Calculations on magnetoplumbite-type lanthanum hexaferrite with r²SCAN+U yield a dNN(Fe–O) of 1.86 Å and a dNN(La–O) of 2.68 Å. Calculations on valence-band holes in C7H5NO5Sr [P-1] with r²SCAN + SOC (remark: The holes are so heavy that they may hop rather than move in bands, which the calculation assumes) yield a Seebeck coefficient (1e+18 cm⁻³ doping, 600 K) of 781 μV/K, a Seebeck coefficient (1e+19 cm⁻³ doping, 600 K) of 582 μV/K, a Seebeck coefficient (1e+20 cm⁻³ doping, 600 K) of 384 μV/K and a Seebeck coefficient (1e+21 cm⁻³ doping, 600 K) of 186 μV/K. Calculations on ordered W0.8125Mo0.1875 [Amm2] with DFT-r2SCAN yield a bulk elastic modulus of 311 GPa. With DFT-r2SCAN, we obtain for AuKO (110) [I4/mmm] an E_surf of 0.27 J m⁻². Calculations on BiCaO2Cl [P21/m] with DFT-r2SCAN yield an atomic volume of 19.8 A^3/atom. Calculations on Ta6C5 [P3112] with DFT-r2SCAN yield a shear modulus of elasticity of 185 GPa, an E-modulus of 456 GPa, a Poisson's ratio σ of 0.23, a crystallographic density Dx of 14.4 g/cm^3, an inverse volume compressibility of 283 GPa and a Ranganathan–Ostoja-Starzewski anisotropy index of 0.15. With r²SCAN with HSE06 band edges, we obtain for neodymium on the palladium site in O5PdSr2Zn [Cmc21, no. 36] (remark: further charges may be stable) a number of unpaired electrons outside 4f shells in charge state 0 of 1 and a number of unpaired electrons outside 4f shells in charge state -1 of 0.00. With BLYP, we obtain for CuMnCa3O5 [Imm2] an atomic volume of 13.1 A^3/atom. With r²SCAN+rVV10, we obtain for NpLa2Rb3Se6 [C2/m] a hull distance of 0.0 meV atom⁻¹, a cohesive energy per atom of 4.66 eV atom⁻¹, a crystallographic density Dx of 5.21 g/cm^3 and a formation enthalpy with spin-orbit coupling of -1.972 eV atom⁻¹. Calculations on CaSrSbI [R3m] with DFT-PBEsol yield an atomic volume of 35.9 A^3/atom. With r²SCAN+rVV10 with HSE06 band edges, we obtain for Ge(Sn) in SnGeS3 [P21/c] (growth conditions most conducive to defect formation) an E_form at the VBM (q = 0) of 0.20 eV, an E_form at the VBM (q = -1) of 2.03 eV and an E_form at the VBM (q = -2) of 3.02 eV. With DFT-r2SCAN, we obtain for orthorhombic MgGeN2 [Pna21] (remark: signs depend on the cell's orientation) a bare electronic contribution to r33 of -0.32 pm/V, a bare electronic contribution to r23 of 0.33 pm/V, a bare electronic contribution to r13 of 0.37 pm/V, a bare electronic contribution to r51 of 0.37 pm/V and a bare electronic contribution to r42 of 0.32 pm/V. With DFT-r2SCAN, we obtain for TiCaSrO4 [I4mm] a no of 2.155 and a nc of 2.120. Calculations on AlRu2Sb [Fm-3m] with DFT-r2SCAN yield a wavelength of the reflectance dip of 400 nm and a reflectivity at the bottom of the spectral dip of 43 %. With r²SCAN shifted to the HSE06 gap, we obtain for Ce2SrS4 [I-42d] a direct-transition absorption onset at α = 1 × 10⁴ cm⁻¹ of 3.14 eV, a calculated absorption onset relative to the band gap of 0.01 eV, a direct-transition absorption onset at α = 10 × 10⁴ cm⁻¹ of 4.66 eV, an absorption coefficient at 589 nm from direct transitions of 0.00 per μm and an ideal PCE at 0.5 μm absorber thickness (direct transitions only) of 2.4 %. Calculations on V(Cd) in CdAg2SiSe3S [Cm] (growth conditions most conducive to defect formation) with r²SCAN+rVV10 with HSE06 band edges (remark: further charges may be stable) yield an E_form at the VBM (q = 0) of 1.46 eV and an E_form at the VBM (q = -2) of 2.08 eV.